Nb2ScMgN4 [P2/m] by r²SCAN+D3(BJ) => DOS within ~0.4 eV of EF 0.337 states/eV per atom
Sn2AuFr [Cmcm] by r²SCAN => real permittivity ε′ at 633 nm 7.1, optical dielectric constant (imaginary part, 633 nm) 16
AuRbI3 [C2/m], hole carriers by r²SCAN+SOC (remark: The undoped crystal's own electrons and holes change the coefficient by 10 μV/K or more up to 10¹⁹ per cm³ at 600 K and up to 10²⁰ at 900 K, and the second set's often at heavier doping and lower temperature too. Those values, of which some even have their sign reversed, hang on the gap, and on giving electrons and holes the same relaxation time. r2SCAN usually makes a gap too narrow. HSE06 gives these bands a gap of 0.79 eV) => peak thermoelectric power factor per relaxation time at 300 K 12 ×10¹⁰ W/(m K² s), peak thermoelectric power factor per relaxation time at 600 K 21 ×10¹⁰ W/(m K² s), peak thermoelectric power factor per relaxation time at 900 K 23 ×10¹⁰ W/(m K² s)
Ba4RuIr2O10 [Cmc21] by HSE => calculated direct gap Eg^dir 1.35 eV
PdY6As2Se3 [C2/m] by r²SCAN => incompressibility 77 GPa
HgNaKTe2 [No. 119], substitutional rubidium on the potassium site, 1 in 9 by r²SCAN => unit-cell edge length a 4.695 angstrom, unit-cell parameter c 15.34 angstrom, ⟨d⟩ from the doped site to its 8 NNs 3.894 angstrom, relative change in volume per atom 0.397 %
Mg2Ni7 [C2/m] by r²SCAN => net magnetic moment μ 0.35 μB/atom
RuScSr2O6 [C2/m] by r²SCAN => single-crystal elastic constant C11 286 GPa, single-crystal elastic constant C12 92.8 GPa, single-crystal elastic constant C13 117 GPa, single-crystal elastic constant C22 283 GPa, single-crystal elastic constant C23 114 GPa, single-crystal elastic constant C33 279 GPa